At the r2SCAN+rVV10 level, Ba₅As₂OS in Cmc2₁ shows a convex hull distance ΔE_hull of 36 meV per atom, a cohesive energy of 4.49 eV per atom and a density ρ of 5.03 g/cc. According to HSE06 hybrid DFT, Ag3VTe4 in Pmn21 has a theoretical E_g of 0.61 eV. According to r2SCAN meta-GGA, h-RuScSi has a Sc phonon band center of 239 cm-1, a Ru phonon band center of 182 cm-1 and a Si phonon band center of 330 cm-1. According to r2SCAN+rVV10, Hg₄SeS₃ in Pmn2₁ has a bulk modulus K of 56 GPa. At the r2SCAN meta-GGA level, Ho4Zr3O12 in P-1 shows a conduction-band density-of-states effective mass of 2.1 m0, an effective density of states in the conduction band at 300 K of 7.8e+19 cm⁻³, an energy offset of the second conduction band from the first of 0.36 eV, an effective mass of holes of 3.3 m0, a valence-band density-of-states effective mass of 5.7 m0 and an effective density of states for holes at T = 300 K of 3.4e+20 cm⁻³. At the HSE06 with spin–orbit coupling level, MgSiAsP in I2₁2₁2₁ shows an electrical conductivity per relaxation time σ/τ of the undoped material at 900 K of 3.9e-05 ×10¹⁸ per Ω m s. At the r2SCAN with HSE06 band edges level, a substitutional Mg impurity at the Ga site (MgGa) in GaZn₂O₂N in Cmc2₁ shows a (-/0) defect level above the top of the valence band of 1.18 eV and a (-/0) defect level below the bottom of the conduction band of 1.46 eV. According to HSE06 with spin–orbit coupling, negative charge carriers (e⁻) in SrScO₅As in C2/c has a S (600 K, doping 1e+18 cm⁻³) of -491 μV/K, a S (600 K, doping 1e+19 cm⁻³) of -296 μV/K and a S (600 K, doping 1e+20 cm⁻³) of -123 μV/K. At the r2SCAN with spin–orbit coupling level, AuSiAs in C2 (remark: The undoped crystal's own electrons and holes change the coefficient by 10 μV/K or more up to 10¹⁸ per cm³ at 600 K and up to 10¹⁹ at 900 K, and the second set's often at heavier doping and lower temperature too. Those values hang on the gap, and on giving electrons and holes the same relaxation time. r2SCAN usually makes a gap too narrow. HSE06 gives these bands a gap of 0.78 eV) shows an intrinsic Seebeck coefficient at 300 K of 162 μV/K, an intrinsic Seebeck coefficient at 600 K of 90 μV/K and an intrinsic Seebeck coefficient at 900 K of 61 μV/K. At the r2SCAN+rVV10 level, ZnC₆H₂O₄N₂·2H₂O in P1̄ shows an elastic tensor component C11 of 77.5 GPa, an elastic tensor component C12 of 27.2 GPa, an elastic tensor component C13 of 51.3 GPa, an elastic tensor component C22 of 33.5 GPa, an elastic tensor component C23 of 25.3 GPa and an elastic tensor component C33 of 94.3 GPa. According to HSE06 with spin–orbit coupling, holes in the valence band of stannite CdAg₂GeSe₄ in I4̄2m has a maximum PF/τ at 300 K with a Seebeck coefficient of at least 100 μV/K in magnitude of 8.1 ×10¹⁰ W/(m K² s). At the r2SCAN+rVV10 level, Al2PtPd in P4/mmm shows a theoretical E_g of 0.00 eV. At the PET-OMat-S (machine-learned potential) level, CoCu2 in P-3m1 shows a V/N of 11.5 Å³/atom. At the HSE06 hybrid DFT level, Ru₃Ba₂O₈ in C2/m shows a theoretical E_g of 1.93 eV. At the r2SCAN meta-GGA level, Sn₅Se₆ in C2/m shows a shear modulus G of 20 GPa and a modulus of elasticity in tension of 52 GPa. At the r2SCAN meta-GGA level, Ca₆Ge₂O in P2₁/c shows a hole mass along the b-axis of 2.3 m0, a valence-band hole effective mass at an angle of 17° to c of 2.6 m0 and a m_h at 17° to the (100) plane normal of 2.9 m0. According to isotropic Eliashberg theory in r2SCAN, VHfB₄ in P6/mmm has a T_c obtained from the isotropic Eliashberg equations with the r²SCAN functional of 0.2 K. According to r2SCAN+rVV10, TiTeO5 in P21/c has a shear modulus G of 87 GPa and a modulus of elasticity in tension of 217 GPa. At the r2SCAN+rVV10 with HSE06 band edges level, a film of orthorhombic TiSi (210) on spinel ZnAl₂S₄ (100) (remark: this method failed a lab check: a barrier's change between two metals on one substrate) shows an n-type Schottky barrier height of 0.864 eV and a p-type Schottky barrier height of 2.55 eV. At the r2SCAN+D3(BJ) level, a two-dimensional crystal of Ga₆Te₃SeS₂ in Cm (1 ML) shows an energy of cleavage of 0.23 J/m2. At the r2SCAN meta-GGA level, Al₁₂SrO₁₉ in P6₃mc (600 K) shows a κ_ph of 4.1 W/m·K, a κ_lat without phonon-isotope scattering of 4.1 W/m·K, a lattice thermal conductivity at a grain size of 100 nm of 3.7 W/m·K, a lattice thermal diffusivity α_L of 1.0 mm²/s, an isochoric heat capacity per unit volume of 3.96 MJ/(m³ K) and a heat-capacity-weighted anharmonic linewidth (% of frequency) of 2.9. At the r2SCAN meta-GGA level, MoPt2Au in P4/mmm shows an absorption cross section per unit volume of a small sphere in water from 400 to 700 nm of 11 μm²/μm³ and an absorption cross section per unit volume of a small sphere in water from 700 to 1350 nm of 3.8 μm²/μm³. At the r2SCAN meta-GGA level, Ga₄RuNi₃Y₂ in P4̄m2 shows an yttrium electric field gradient (V_zz) of -0.82 ×10²¹ V/m², an asymmetry parameter of the electric field gradient at Y of 0.34, a ruthenium electric field gradient (V_zz) of 6.49 ×10²¹ V/m², an asymmetry parameter of the electric field gradient at Ru of 0.00, a Ru quadrupolar coupling constant C_Q (absolute value) of 72.2 MHz and a highest Ru NQR frequency of 21.6 MHz. According to PET-OMAD-S (machine-learned potential), Al₇Ru in Pmmm has a lowest Γ-point phonon frequency excluding acoustic modes (imaginary reported as negative) of 100.7 cm-1. At the r2SCAN+U level, FeMg₄O₅ in P2₁/m shows a V/N of 11.2 Å³/atom. At the r2SCAN with hybrid band edges level, the a-Lu₀.₆Ta₀.₄O₁.₁₆N₀.₅/GaN heterojunction (remark: a learned potential made the glass; this method failed a lab check: barrier for electrons) shows a conduction band offset (insulator relative to the semiconductor) of 0.881 eV. At the r2SCAN meta-GGA level, IrFe₂Ta in P4/mmm shows a Fe–Ir nearest-neighbor distance of 2.66 Å and a Ta–Fe nearest-neighbor distance of 2.66 Å. At the evGW0@r2SCAN level, CdZnBe₂Se₄ in I4̄ shows a theoretical E_g of 3.70 eV. According to r2SCAN with HSE06 band edges, a largely disordered HfIr/a-HfO₂ stack, with 7 O/nm² at the interface (remark: a learned potential made the glass; doubtful) has a p-type Schottky barrier height of 3.92 eV. According to r2SCAN+U, MoV₃K₂F₁₂ in R3̄m has a saturation magnetisation μ_0M_s of 0.42 T and a spin polarization P at the Fermi energy of 100 %. At the r2SCAN+rVV10 level, a sheet of MoTe2 in P-6m2 (1 layer) shows an energy of cleavage of 0.32 J/m2. At the HSE06 with spin–orbit coupling level, electrons in GeS2 in I-42d shows a S (600 K, doping 1e+18 cm⁻³) of -680 μV/K, a S (600 K, doping 1e+19 cm⁻³) of -482 μV/K, a S (600 K, doping 1e+20 cm⁻³) of -288 μV/K and a S (600 K, doping 1e+21 cm⁻³) of -134 μV/K.